First-principles data

K$_{2}$GaH$_{5}$ in #123
functional: vdW-DF3-opt1
second-order elastic constant C$_{13}$: 13.32 GPa
second-order elastic constant C$_{33}$: 67.48 GPa
second-order elastic constant C$_{44}$: 18.57 GPa
ν$_{VRH}$: 0.214
aggregate compressional wave velocity V$_{P}$: 4.532 km s⁻¹
polycrystalline transverse sound velocity: 2.734 km s⁻¹

Ni$_{2}$MnSnO$_{6}$ in #146, at T = 300 K
functional: r2SCAN+U
lattice thermal conductivity (κ$_{l}$) along [100]: 16 W/m-K
κ$_{L}$,b: 16 W/m-K
lattice thermal conductivity along the c axis: 19 W/m-K